First-principles data

Formula & Symmetry & Method & Remark & Result \\
\hline
SmPd2Al3 & No. 191 & r²SCAN & - & unit cell volume 106.7 Å³; number of formula units Z 1 \\
Ir2PdZn5 & No. 139 & GGA-PBEsol & - & unit cell volume 215.9 Å³; number of atoms in the cell 16 \\
Sr2SbSnP & No. 11 & PET-MAD-S 1.6 (machine-learned potential) & - & cell volume (Z = 2) 336.5 Å³ \\
CaGa2O(BO3)2 & R-3c & r²SCAN & - & volume of the unit cell (hexagonal axes, Z = 6) 987.1 Å³; volume per atom 13.71 Å³ \\
NZP-type CsHf2(PO4)3 & - & r²SCAN & - & volume of the unit cell (hexagonal axes) 1589 Å³; number of atoms in the cell 108 \\
LaAg3Al & No. 8 & r2SCAN+SOC & doubtful: it relaxed to a cell whose proportions differ from the given one's by over 8% & cell volume V 219.7 Å³; number of atoms in the cell 10 \\
ZrBeGa & No. 194 & r²SCAN & - & unit cell volume (6 atoms) 91.80 Å³ \\
Ga3AlAs2Sb2 & No. 8 & GGA-PBEsol & - & unit cell volume (16 atoms) 409.7 Å³ \\
Ga7N2As5 & No. 160 & GFN1-xTB (tight binding) & - & unit-cell volume (hexagonal axes, Z = 3) 871.6 Å³; volume per atom 20.75 Å³ \\
PdPtGeSi & No. 99 & GGA-PBEsol & - & conventional cell volume 59.72 Å³; number of atoms in the cell 4; volume per atom 14.93 Å³ \\
LaCo2NiC & P4/mmm & r²SCAN & - & volume of the conventional unit cell (5 atoms) 63.85 Å³ \\
YNi2Ge2 & I4/mmm & PET-OMat-S (machine-learned potential) & - & unit cell volume 161.6 Å³; number of formula units Z 2 \\
ZnB2SiO6 & No. 148 & MACE-MPA-0 (machine-learned potential) & - & volume of the conventional unit cell (hexagonal axes, 30 atoms) 257.6 Å³; volume per atom 8.588 Å³ \\
Nd6Zn5 & No. 139 & GGA-PBEsol & - & volume of the conventional unit cell (22 atoms) 541.0 Å³ \\
Be3InBP4 & No. 215 & r²SCAN & - & unit cell volume 145.3 Å³; number of formula units Z 1; volume per atom 16.15 Å³ \\
BaPtSe6 & No. 2 & GGA-PBEsol & - & cell volume 255.9 Å³; number of formula units Z 1 \\
La3Fe13B2 & No. 191 & GGA-PBE & - & cell volume V 256.5 Å³; number of atoms in the cell 18 \\
Rb3Sc3TeSe5 & No. 8 & GGA-PBEsol & - & unit cell volume 663.2 Å³; number of atoms in the cell 24 \\
YPtBi & No. 131 & SevenNet-0 (machine-learned potential) & - & unit-cell volume 157.1 Å³; number of formula units Z 2; volume per atom 26.18 Å³ \\
SnSi & No. 4 & LDA & - & volume of the unit cell (12 atoms) 273.1 Å³ \\
Zn3Te2Se & Immm & SevenNet-l3i5 (machine-learned potential) & - & cell volume V 270.4 Å³; number of formula units Z 2 \\
ZrTa2Se6 & C2/m & r2SCAN+rVV10 & - & unit-cell volume (Z = 2) 416.5 Å³ \\
K3Bi2(PO4)3 & No. 176 & r²SCAN & - & cell volume V (Z = 2) 592.0 Å³; volume per atom 14.80 Å³ \\
MgTa4N3 & No. 2 & r²SCAN & - & cell volume (24 atoms) 301.2 Å³ \\